Simulation summary

Compound  Method  Remark  Result
Pb0.5Ca0.5TiO3/NaTaO3 (substrate: LaAlO3(001))  a dielectric-dependent hybrid with spin–orbit coupling  this method failed a lab check: barrier for electrons  conduction band offset Ec(NaTaO3) − Ec(Ca0.5Pb0.5TiO3) 0.370 eV
LaAlO3/BiAlO3 (substrate: LaAlO3(001))  a dielectric-dependent hybrid with spin–orbit coupling  this method failed a lab check: barrier for electrons  conduction band offset Ec(BiAlO3) − Ec(LaAlO3) -1.765 eV
GaAs/In0.375Ga0.625P on GaAs(110)  HSE06 with spin–orbit coupling  -  conduction band offset Ec(In0.375Ga0.625P) − Ec(GaAs) 0.194 eV; valence band offset Ev(GaAs) − Ev(In0.375Ga0.625P) 0.436 eV; calculated band gap of GaAs 1.304 eV; calculated band gap of In0.375Ga0.625P 1.935 eV
In0.1875Al0.0625Ga0.75As/GaAs (substrate: GaAs(001))  HSE06 with spin–orbit coupling  -  conduction band offset Ec(GaAs) − Ec(In0.1875Al0.0625Ga0.75As) 0.137 eV; valence band offset Ev(In0.1875Al0.0625Ga0.75As) − Ev(GaAs) 0.0460 eV; calculated band gap of In0.1875Al0.0625Ga0.75As 1.12 eV; calculated band gap of GaAs 1.30 eV